Ni2YSi2 [I4/mmm, no. 139] by HSE12s → volume of the conventional unit cell (Z = 2) 146.9 Å³
CdMgTe2 [Cm, no. 8] by GGA-PBEsol → unit cell volume 1082 Å³, number of formula units Z 8
Bi2Ba5O2 [P4/mmm, no. 123] by HISS+SOC → volume of the unit cell 306.8 Å³, number of atoms in the cell 9
Y5PtGa2 [I4/mcm] by r²SCAN → unit cell volume 804.5 Å³, number of formula units Z 4
NbW5 [Cmmm] by r²SCAN → unit cell volume 194.2 Å³, number of atoms in the cell 12
PbGe3STe3 [Cm] by LDA → unit cell volume 412.2 Å³, number of atoms in the cell 16
ZrTe3 (zirconium tritelluride) [P2_1/m, no. 11] by rev-vdW-DF2 → cell volume 232.8 Å³, number of atoms in the cell 8
TiZr2HfO8 [Pmm2, no. 25] by GGA-PBEsol → volume of the conventional unit cell 124.4 Å³, number of formula units Z 1, volume per atom 10.37 Å³
PbSnGe2F8 [P1, no. 1] by r2SCAN+rVV10 → cell volume (12 atoms) 187.2 Å³, volume per atom 15.60 Å³
Ta4P4TeSe3 [C2] by HSE → unit cell volume 425.8 Å³, number of formula units Z 2
BAl3N4 [P-43m, no. 215] by PET-OMat-S (machine-learned potential) → cell volume V 75.17 Å³, number of formula units Z 1
TiS2 (titanium disulfide) [P4_2/mnm, no. 136] by GFN1-xTB (tight binding) (remark: doubtful: it relaxed to a cell whose proportions differ from the given one's by over 8%) → unit cell volume 109.1 Å³, number of atoms in the cell 6